First-principles data

formula	symmetry	case	functional	cubic force at classical thermal amplitudes (% of harmonic)	four-phonon share of heat-carrying phonon scattering in per cent	Wigner coherence term as a percentage of total κL
InCrF4	C2/c	at 300 K	r2SCAN+U	20	22	23
Ca2WO5	C2	temp. 600 K	r2SCAN meta-GGA	21	15	16